Simulation summary

1. BaNiUS3 [Cmcm]: r2SCAN magnetic moment 2.00 μB per formula unit
2. Ni8Sn [I4/mmm]: r2SCAN+rVV10 magnetic moment 4.03 μB per formula unit
3. Fe2Co [Cmmm]: vdW-DF2 magnetic moment 6.86 μB per formula unit
4. Sc2CrIr9 [P4/mmm]: vdW-DF2 magnetic moment 0.25 μB per formula unit
5. ScIr3B [Pm-3m]: r2SCAN magnetic moment 0.00 μB per formula unit
6. Y2FeC2 [Pnma]: r2SCAN+rVV10 magnetic moment 0.63 μB per formula unit
7. Sr2FePtO6 [P4/mmm]: PBE (remark: another spin order may be lower) magnetic moment 4.62 μB per formula unit
8. stannite Cu2FeSnS4: WC (remark: other calculations of this phase find no net moment) magnetic moment 3.90 μB per formula unit
9. NdMnReO6 [P21]: r2SCAN (remark: 4f moments left out) magnetic moment 0.00 μB per formula unit
10. Sc2GaTe [P63/mmc]: r2SCAN magnetic moment 0.00 μB per formula unit
11. PbNbS2 [P3m1]: r2SCAN magnetic moment 0.05 μB per formula unit
12. SmAgPb [P63mc]: r2SCAN (remark: other calculations of this phase find no net moment) magnetic moment 5.62 μB per formula unit
13. La2GaI2 [P-3m1]: r2SCAN+rVV10 magnetic moment 0.00 μB per formula unit
14. KLiNbBr6 [C2/c]: r2SCAN+rVV10 magnetic moment 1.00 μB per formula unit
15. SrFe3Si2 [Imma]: PBE (remark: another spin order may be lower) magnetic moment 4.0 μB per formula unit
16. PbMnF6 [R-3m]: PBEsol+SOC (remark: other calculations of this phase find no net moment) magnetic moment 3.00 μB per formula unit
17. Co2Ni [Pnma]: r2SCAN magnetic moment 4.28 μB per formula unit
18. MnCo5Pd2 [I4/mmm]: WC (remark: another spin order may be lower) magnetic moment 12.72 μB per formula unit
19. magnetite (Fe3O4) [Fd-3m]: revPBE+D3 (remark: D3 may have made this false) magnetic moment 4.00 μB per formula unit
20. Cu2MgSiO5 [C2/m]: r2SCAN+U magnetic moment 0.00 μB per formula unit
21. KNa2Sb [Fm-3m]: HSEsol magnetic moment 0.00 μB per formula unit
22. MgCuSn2SiAs5 [P1]: r2SCAN magnetic moment 0.00 μB per formula unit
23. Cs3AgO [P63/mmc]: r2SCAN magnetic moment 0.00 μB per formula unit
24. MgCuZn [P63/mmc]: r2SCAN magnetic moment 0.00 μB per formula unit
25. BaSn2F6 [P-3m1]: PBE magnetic moment 0.00 μB per formula unit
26. Sr2MnWO6 [P21/c]: r2SCAN+U magnetic moment 0.00 μB per formula unit
27. FeI3 [C2/m]: r2SCAN+rVV10 magnetic moment 0.00 μB per formula unit
28. K2CuVSe2S2 [P-1]: r2SCAN magnetic moment 0.00 μB per formula unit
29. Zr2W2C3 [C2/m]: PBE0 magnetic moment 0.00 μB per formula unit
30. Fe2O3 [R-3c]: r2SCAN (remark: doubtful: the run may have ended in a false, metastable or unconverged electronic or spin state; other calculations of this phase find no net moment) magnetic moment 2.0 μB per formula unit
31. Ca2PF [Pmmn]: r2SCAN magnetic moment 0.00 μB per formula unit
32. BaFeTeO6 [P312]: r2SCAN+U (remark: the magnetic order is undecided) magnetic moment 4.00 μB per formula unit